DFT results

crystal	space group	system	theory	result
Y2PdGe3	Pmm2	-	r2SCAN	shortest Pd–Ge bond length 2.41 angstrom; shortest Ge–Ge distance 2.44 angstrom; shortest Y–Ge bond length 3.07 angstrom; shortest Y–Pd bond length 3.07 angstrom
zinc-blende CdSe	F-43m	-3% biaxial strain in the (110) plane, other dimensions held	r2SCAN	frequency of the lowest Γ-point optical mode (negative values denote imaginary frequencies) 179.6 cm-1
PbBiS2F	P4/nmm	-	r²SCAN+rVV10	hole effective mass mh* in the (001) plane 0.18 m0; c-axis hole effective mass 5.6 m0
ilmenite sodium bismuthate	-	-	r2SCAN	hole effective mass mh* in the (001) plane 10 m0; c-axis hole effective mass 17 m0